Computed values

According to r2SCAN + spin-orbit coupling, hole-type charge carriers in Cu2ZnSiSeS3 (Cm) has a thermopower S with 1e+18 carriers/cm³ at 900 K of 778 uV/K, a thermopower S with 1e+19 carriers/cm³ at 900 K of 581 uV/K, a thermopower S with 1e+20 carriers/cm³ at 900 K of 384 uV/K and a thermopower S with 1e+21 carriers/cm³ at 900 K of 201 uV/K.
At the r2SCAN + spin-orbit coupling level, hole-type charge carriers in InGeO3 (C2/c) shows a thermopower S with 1e+18 carriers/cm³ at 900 K of 785 uV/K, a thermopower S with 1e+19 carriers/cm³ at 900 K of 587 uV/K, a thermopower S with 1e+20 carriers/cm³ at 900 K of 389 uV/K and a thermopower S with 1e+21 carriers/cm³ at 900 K of 195 uV/K.
At the HSE06 + spin-orbit coupling level, hole-type charge carriers in Ag9GaS6 (P1) shows a thermopower S with 1e+18 carriers/cm³ at 900 K of 263 uV/K, a thermopower S with 1e+19 carriers/cm³ at 900 K of 526 uV/K, a thermopower S with 1e+20 carriers/cm³ at 900 K of 337 uV/K and a thermopower S with 1e+21 carriers/cm³ at 900 K of 159 uV/K.
According to r2SCAN + spin-orbit coupling, n-type carriers in BaAgAs (P63/mmc) (remark: The undoped crystal's own electrons and holes change the coefficient by 10 μV/K or more up to 10¹⁸ per cm³ at 600 K and up to 10¹⁹ at 900 K, and the second set's often at heavier doping and lower temperature too. Those values, of which some even have their sign reversed, hang on the gap, and on giving electrons and holes the same relaxation time. r2SCAN usually makes a gap too narrow. HSE06 gives these bands a gap of 0.65 eV) has a thermopower S with 1e+18 carriers/cm³ at 900 K of 39 uV/K, a thermopower S with 1e+19 carriers/cm³ at 900 K of -268 uV/K, a thermopower S with 1e+20 carriers/cm³ at 900 K of -312 uV/K and a thermopower S with 1e+21 carriers/cm³ at 900 K of -156 uV/K.